Computed values

r2SCAN gives Y4GaCTe (Cmcm) a formation energy of -0.8 eV/atom.
r2SCAN predicts that HfNbInC (P63mc) has a formation energy of -0.7 eV/atom.
PBEsol predicts that Au1 Bi1 Mg2 Pd4 (R-3m) has a formation energy of -0.5 eV/atom.
r2SCAN+U gives Cr2 O8 Rh1 W1 (Cmmm) a formation energy of -2.0 eV/atom.
r2SCAN predicts that B2 ScMg (Pm-3m) has a formation energy of 0.0 eV/atom.
rev-vdW-DF2 gives ordered SnS0.2Se1.6Te0.2 (P3m1) a formation energy of -0.3 eV/atom.
vdW-DF2 gives Pt2 Sn1 Y1 (Fm-3m) a formation energy of -0.9 eV/atom.
r2SCAN+rVV10 gives Bi1 Cl5 La4 (C2/m) a formation energy of -2.1 eV/atom.
r2SCAN predicts that Ag1 Al1 Y2 (Fm-3m) has a formation energy of -0.4 eV/atom.
r2SCAN gives Mg4TaVAs6 (Cm) a formation energy of -0.4 eV/atom.
HSE06 predicts that Mg1 O2 Ti1 (R-3m) has a formation energy of -2.6 eV/atom.
r2SCAN+SOC gives Y3Si (Pnma) (remark: doubtful: it includes the strain energy of another functional's geometry) a formation energy of -0.5 eV/atom.
r2SCAN gives PbSnSSe (Cm) a formation energy of -0.6 eV/atom.
HSE06 gives Cs1 H4 Pt1 Rb1 (I-4m2) a formation energy of -0.5 eV/atom.
TPSS gives SrMgNH (R3m) a formation energy of -0.5 eV/atom.
r2SCAN+rVV10 gives Al1 Sc1 Se5 Zr1 (Pmn21) a formation energy of -1.5 eV/atom.
r2SCAN gives Ba1 Ga2 Mg1 Zn1 (C2) a formation energy of -0.4 eV/atom.
SCAN gives Lu2O3 (Ia-3) a formation energy of -3.8 eV/atom. Experiment gives it a formation enthalpy of -1878.2 kJ/mol, or -3.8932 eV/atom (cubic, 298 K).
WC gives isokite (CaMgPO4F) a formation energy of -3.1 eV/atom.
r2SCAN+rVV10 predicts that CsAgHfSe3 (P21/m) has a formation energy of -1.3 eV/atom.
PBEsol predicts that Cl6 K1 Sr1 Tl1 (P312) has a formation energy of -1.6 eV/atom.
r2SCAN+rVV10 gives gold(I) fluoride (AuF) (Pnma) a formation energy of -0.7 eV/atom.
HSE06 gives lanthanum lutetium oxide (LaLuO3) (Imma) (remark: doubtful: it includes the strain energy of another functional's geometry) a formation energy of -3.6 eV/atom.
r2SCAN predicts that In5Se8 (F-43m) has a formation energy of -0.6 eV/atom.